{"formula": "Ba₂GeSe₅Tl₂", "sg": "P1̄, #2", "xc": "r²SCAN+rVV10", "magnetization M [μB/atom]": 0.00}
{"formula": "BaMoO₃(001) slab", "sg": "Cm, #8", "case": "terminated by Mo over BaO₃, from the bulk band edges", "xc": "r²SCAN+U", "surface electron affinity [eV]": 4.14}
{"formula": "Cr₂GeS₄(110) slab", "sg": "Fd3̄m, #227", "case": "terminated by half a plane of Cr over S", "xc": "DFT (r2SCAN)", "directionally averaged tensile surface stress [N/m]": 1.5}
{"formula": "La4Sb2Te", "sg": "I-42d", "xc": "r²SCAN+rVV10", "average volume per atom [Å³/atom]": 32.1}
{"formula": "PdSe₂Th", "sg": "P3m1, #156", "xc": "rev-vdW-DF2", "calculated band gap [eV]": 0.81}
{"formula": "B₆LuMnZr", "sg": "Pmma, #51", "xc": "PBEsol+DMFT at 600 K with a fixed double counting, paramagnetic", "calculated paramagnetic-phase band gap from dynamical mean-field theory [eV]": 0.0, "m*/m_band (DMFT)": 1.20, "DMFT Sommerfeld coefficient Cel/T per formula unit [mJ/(mol K²)]": 3.5, "largest single-axis instantaneous local moment from dynamical mean-field theory [μB]": 1.82, "maximum persistent local magnetic moment along one axis in the paramagnetic state (DMFT) [μB]": 0.20}
{"formula": "In₅Se₄Te₄", "sg": "P2/m, #10", "xc": "r²SCAN+rVV10", "rigidity modulus [GPa]": 12, "Young's modulus [GPa]": 33}
{"formula": "Al₄B₂CoO₁₀(001) slab", "sg": "P2₁/c, #14", "case": "terminated by O over O and Al", "xc": "r²SCAN+U", "surface LUMO depth below the bulk conduction band minimum [eV]": 0.12, "directionally averaged tensile surface stress [N/m]": -0.6}